monoclinic ordered La₂Br₂.₅Cl₀.₅ in #12; r2SCAN+rVV10; n(La 5d) per atom summed over filled states: 2.1; lanthanum 5d band centre (filled states only, Fermi level at zero): -2.85 eV; n(La 4f) per atom summed over filled states: 0.2; lanthanum 4f band centre (filled states only, Fermi level at zero): -2.32 eV; n(Br 4p) per atom summed over filled states: 5.2; bromine 4p band centre (filled states only, Fermi level at zero): -5.44 eV
La2ScVS6 in P21/c, at 600 K; DFT-r2SCAN; size of cubic forces relative to harmonic forces in per cent for classical thermal motion: 25; Γ_4ph as a percentage of Γ_total for heat-carrying phonons: 8; tunnelling contribution as a percentage of thermal conductivity: 26
monoclinic CaAsP in #5; DFT-r2SCAN; dimensionless Fröhlich hole–phonon coupling constant: 0.494; stabilisation energy of the hole polaron: 12 meV; effective mass of the hole polaron: 0.59 mₑ; average LO phonon energy: 24 meV
orthorhombic Cu₂SiSe₃ in #36; DFT-r2SCAN; ΔE_hull: 24 meV/atom; cohesive energy Ec: 3.69 eV per atom; density: 5.24 g/cm3; vs measured: Cu2SiSe3 (β, monoclinic, Cc): density 5.237 g/cm³ (X-ray density)
trigonal sodium magnesium rhodium hydride (NaMg₂RhH₈) in #164; DFT-HSE06; calculated E_gap: 2.76 eV
monoclinic gadolinium ruthenium oxide (Gd₂RuO₆) in #15; DFT-r2SCAN; shear modulus of elasticity: 51.0 GPa; modulus of elasticity: 135 GPa; negative ratio of transverse to axial strain: 0.32; density: 7.18 g/cm3; B: 125 GPa; Ranganathan–Ostoja-Starzewski anisotropy index: 0.51
AsP3O9 in Cc; DFT-r2SCAN; formation energy: -1.99 eV per atom
monolayer WS₂ on a NiAl(110) electrode; r2SCAN+rVV10; work of separation without relaxation: 0.608 J/m²; interfacial spacing: 2.51 Å; contact work function: 4.81 eV; vacuum-level shift ΔE_vac upon sheet adsorption: -0.238 eV
I-42m Zr3GeO8(001) on R-3c GaF3(01-12); r2SCAN+rVV10; interface separation energy: 1.63 J/m²; smallest cross-interface atomic separation: 1.89 Å; interface dipole barrier: -1.92 eV
triclinic Bi₂Cu₅B₄O₁₄ in #2; DFT-r2SCAN; 44 component of the elastic stiffness tensor in Voigt notation: 66.0 GPa; 55 component of the elastic stiffness tensor in Voigt notation: 24.5 GPa; 66 component of the elastic stiffness tensor in Voigt notation: 29.1 GPa; 14 component of the elastic stiffness tensor in Voigt notation: 1.2 GPa; 15 component of the elastic stiffness tensor in Voigt notation: -5.8 GPa; 16 component of the elastic stiffness tensor in Voigt notation: -6.8 GPa
trigonal indium gallium aluminum nitride (InGa₃Al₄N₈) in #156, under uniaxial strain of +0.75% in the [0001] direction; DFT-PBEsol; calculated E_gap: 1.25 eV
triclinic C₁₂H₁₀F₁₃IN₂S in #2; r2SCAN+rVV10; calculated minimum vertical gap between the valence and conduction bands: 3.51 eV; calculated SOC-corrected band gap: 3.29 eV
triclinic C₂₄H₁₈Cl₂N₄O₂ in #2; r2SCAN+rVV10 shifted to the HSE06 gap; refractive index for 589 nm light polarised at an angle of 32° to the a-axis: 1.66; n (λ = 589 nm, E at 19° to c): 2.31; 589 nm refractive index along an indicatrix axis inclined at 34° to b: 3.75
monoclinic Cu₃AsSeS₃ in #8; DFT-r2SCAN; selenium 4p band centre (filled states only, Fermi level at zero): -3.86 eV; n(S 3p) per atom summed over filled states: 4.7; sulfur 3p band centre (filled states only, Fermi level at zero): -4.52 eV
tetragonal Ti-Ta-Mo-Ru compound TiTaMoRu in #99; DFT-r2SCAN; reflectance at 450 nm: 55 %; reflectance at 550 nm: 59 %; reflectance at 633 nm: 62 %; reflectance at 650 nm: 61 %
trigonal cesium thulium lutetium oxide (Cs₂TmLuO₄) in #164; DFT-r2SCAN (remark: 4f levels left out); ΔE_hull: 4 meV/atom; density: 7.90 g/cm3